Simulation summary

GaCu3Te4 in Pmn21; r2SCAN+rVV10; shear modulus: 16 GPa; Young's modulus: 44 GPa
Cm2Tl3Pb3 in Pmmm; r²SCAN; formation energy with spin-orbit coupling: -0.341 eV/atom; states at Fermi level with spin-orbit coupling: 0.60 per eV per atom
O1-NiO2 in P-3m1, Cl on O's site, in equilibrium with the phases into which the crystal would decompose; r2SCAN+rVV10 with HSE06 band edges; formation energy with Fermi level in mid gap: 2.07 eV
Sc5TlS8 in C2/m; r²SCAN; distance to the next valence band: 0.00 eV
zinc hexathiohypodiphosphate in C2/m, bromine dopant on a sulfur site, 8j site at (0.25, 0.33, 0.25); r2SCAN+rVV10 with HSE06 band edges (remark: further charges may be stable); zero phonon line (hole capture at charge -1): 1.69 eV; relaxation energy (hole capture at charge -1): 0.67 eV; mean phonon energy (hole capture at charge -1): 24 meV; lower bound on the Huang Rhys factor (hole capture at charge -1): 27.8; classical barrier to nonradiative capture (hole capture at charge -1): 0.38 eV; emission peak if radiative (hole capture at charge -1): 1.02 eV
In2Zn2Ag3 in P-1; r²SCAN; electrons per atom (filled shells, Ag 4d): 9.8; band centre from the Fermi level (filled shells, Ag 4d): -5.21 eV; electrons per atom (filled shells, Zn 3d): 10; band centre from the Fermi level (filled shells, Zn 3d): -7.83 eV; electrons per atom (filled shells, In 5s): 1.5; band centre from the Fermi level (filled shells, In 5s): -5.76 eV
InSnVBr6 in P312; HSE; calculated least direct gap: 0.69 eV
HfZr3S8 in R-3m; r2SCAN+rVV10; rms displacement at 298 K (Hf, c): 0.138 Å; rms displacement at 298 K (Hf, perpendicular to c): 0.081 Å; rms displacement at 298 K (Zr, c): 0.153 Å; rms displacement at 298 K (Zr, perpendicular to c): 0.082 Å; rms displacement at 298 K (S, c): 0.115 Å; rms displacement at 298 K (S, perpendicular to c): 0.095 Å
BiIn2Mg in P4/mmm, neutral carbon at an interstitial site, 32-atom simulation cell; GAM; density of states within about 0.4 eV of the Fermi level: 0.475 states/eV per atom
Hg2CdAsF7 in P31c; r2SCAN+rVV10; density: 6.32 g/cm³; energy above competing phases: 165 meV/atom; cohesive energy: 2.96 eV/atom
CuGa2PSe2 in I-4m2; HSE; calculated smallest direct gap: 1.327 eV; median energy of the optical transitions: 5.532 eV
SnMn2KBr8 in P-3; r2SCAN+U+rVV10; electron mass (in the ab plane): 0.49 m_e; electron mass (along c): 0.22 m_e
copper chromium disulfide in P3m1; r²SCAN; mean spins with what they induce (Cr): 3 μB
Be3La7B39 in R3; r²SCAN; formation energy: -0.6 eV per atom
In2SbP in I-42d, (110) face; r2SCAN+rVV10; surface energy: 0.7 J/m²
YPt4Au in F-43m; r²SCAN; electrons per atom (filled shells, Y 4d): 2.1; band centre from the Fermi level (filled shells, Y 4d): -2.94 eV; electrons per atom (filled shells, Pt 5d): 9.0; band centre from the Fermi level (filled shells, Pt 5d): -3.18 eV; electrons per atom (filled shells, Au 5d): 9.7; band centre from the Fermi level (filled shells, Au 5d): -3.72 eV
Mn3Cu2S4 in Cc, temperature: 300; r²SCAN (remark: without scattering by spins); lattice thermal conductivity in its best direction at 300 K by the Boltzmann equation in r2SCAN: 2.47 W/(m K); mean lattice thermal conductivity with one isotope of each element at 300 K by the Boltzmann equation in r2SCAN: 2.14 W/(m K); lattice thermal conductivity along a at 300 K by the Boltzmann equation in r2SCAN: 2.41 W/(m K); lattice thermal conductivity along b at 300 K by the Boltzmann equation in r2SCAN: 2.47 W/(m K); lattice thermal conductivity along c at 300 K by the Boltzmann equation in r2SCAN: 1.53 W/(m K)
Ni5YGe3 in Pnma; r²SCAN; shear modulus: 57.0 GPa; Young's modulus: 153 GPa; Poisson ratio: 0.34; density: 8.10 g/cm³; hydrostatic bulk modulus: 159 GPa; universal anisotropy index: 0.61
CoCuCa2N2 in Pmmm; r²SCAN; volume: 15 Å³ per atom
Sc2MgNa2Te5 in C2/m; HSE; calculated least direct gap: 1.46 eV; calculated band gap with spin-orbit coupling: 1.16 eV
La2RhAg in P21/m; r²SCAN; resistivity times mean free path along worst axis: 23.6 ×10⁻¹⁶ Ω m²
Ru (0001)/corundum-structured Al2O3 (0001) interface; r2SCAN+rVV10 (remark: this method failed a lab check: a work of adhesion's change between two substrates); work of separation: 1.29 J/m²; work of adhesion (at most twice the metal's surface energy): 1.29 J/m²; contact angle: 127 degrees
FeSr2O2F2 in I4/mmm; BLYP; magnetic moment: 0.5 μB per atom
AlAuNbTi in Pmmm; r²SCAN; log moment slope with log volume: 4.22; hydrostatic bulk modulus: 151 GPa